Formula  Symmetry  System  Functional  Atomic volume [Å^3/atom]
Al<sub>6</sub>N<sub>5</sub>As  R3  (0001) in-plane biaxial strain of +0.5%  r2SCAN  12